DFT results

PET-OMat-S (machine-learned potential) run on AlGa6As7 in I-4m2, No. 119 finished: conventional cell volume (28 atoms) = 665.9 Å³, volume per atom = 23.78 Å³